Calculated properties

r²SCAN predicts that PtCd5 (Cmmm) (on the lattice of PtAu5) has a minimum optical phonon frequency ω_min at the Γ point (imaginary modes negative) of 91.16 cm^-1.

r²SCAN gives LaCu2Ga (R-3m) a minimum optical phonon frequency ω_min at the Γ point (imaginary modes negative) of 70.85 cm^-1.

r²SCAN gives SrPbTeO₆ (P312) (sheared by +1.5% between the [0001] and [112̄0] axes) a minimum optical phonon frequency ω_min at the Γ point (imaginary modes negative) of 88.28 cm^-1, an average high-frequency dielectric constant of 3.627 and a directionally averaged long-wavelength refractive index of 1.905.

SevenNet-0 (machine-learned potential) predicts that La₂FeAlO₆ (I4/m) (+3% biaxial strain parallel to (001)) (remark: not the ground state) has a minimum optical phonon frequency ω_min at the Γ point (imaginary modes negative) of -124.2 cm^-1.

PBEsol gives Ba2SrMgS4 (P2/m) a minimum optical phonon frequency ω_min at the Γ point (imaginary modes negative) of 46.00 cm^-1, an average high-frequency dielectric constant of 5.366 and a directionally averaged long-wavelength refractive index of 2.316.

PET-OMAD-S (machine-learned potential) predicts that Au₃In (P4/mmm) has a minimum optical phonon frequency ω_min at the Γ point (imaginary modes negative) of 54.81 cm^-1.

PBEsol gives Cu₂InGaTe₄ (I4̄2m) a minimum optical phonon frequency ω_min at the Γ point (imaginary modes negative) of 47.96 cm^-1, an average lattice thermal conductivity at 300 K of 9.338 W m-1 K-1, a c-axis phonon thermal conductivity κ_ph at T = 300 K of 8.633 W m-1 K-1 and an average lattice thermal conductivity of the isotopically pure crystal at 300 K of 9.505 W m-1 K-1.

PET-MAD-S 1.6 (machine-learned potential) predicts that SrCd₂Bi₂ (C2/m) (at the lattice parameters of SrZn₂Bi₂) has a minimum optical phonon frequency ω_min at the Γ point (imaginary modes negative) of 42.75 cm^-1.

MACE-MPA-0+D3(BJ) (machine-learned potential) predicts that gallium orthotantalate (GaTaO₄) (F4̄3m) has a minimum optical phonon frequency ω_min at the Γ point (imaginary modes negative) of -39.70 cm^-1.

PBEsol gives powellite (calcium molybdenum oxide) (uniaxially strained by +2% along [001]) a minimum optical phonon frequency ω_min at the Γ point (imaginary modes negative) of 99.35 cm^-1, an average high-frequency dielectric constant of 4.035, a directionally averaged long-wavelength refractive index of 2.009 and an extraordinary minus ordinary refractive index of 0.013. As measured, unstrained CaMoO4 (powellite, I41/a) has a refractive index of 1.97 (at 589 nm, single listed index) and a size of the birefringence of 0.011 (at 589 nm).

PBE0 gives Na2AgCl3 (Immm) a minimum optical phonon frequency ω_min at the Γ point (imaginary modes negative) of 58.42 cm^-1.

r²SCAN gives AgZnAlS3 (Cm) a minimum optical phonon frequency ω_min at the Γ point (imaginary modes negative) of 48.79 cm^-1.

HSE06+D3(BJ) predicts that Al₂Ti₄O₁₁ (P1̄) has a minimum optical phonon frequency ω_min at the Γ point (imaginary modes negative) of 82.02 cm^-1.

PBEsol predicts that In₅AlP₄As₂ (P3m1) has a minimum optical phonon frequency ω_min at the Γ point (imaginary modes negative) of 26.54 cm^-1, an average lattice thermal conductivity at 300 K of 10.91 W m-1 K-1, a basal-plane (⊥ c) lattice thermal conductivity at T = 300 K of 12.98 W m-1 K-1 and an average lattice thermal conductivity of the isotopically pure crystal at 300 K of 10.93 W m-1 K-1.

r²SCAN predicts that Ga4AlAs3N2 (C2) (at 16 GPa) has a minimum optical phonon frequency ω_min at the Γ point (imaginary modes negative) of 108.2 cm^-1.

r²SCAN predicts that NaLiSrSiO₄ (I4̄) (-1% biaxial strain parallel to (001)) has a minimum optical phonon frequency ω_min at the Γ point (imaginary modes negative) of 150.5 cm^-1, an average high-frequency dielectric constant of 2.813, a directionally averaged long-wavelength refractive index of 1.677 and an extraordinary minus ordinary refractive index of 0.022.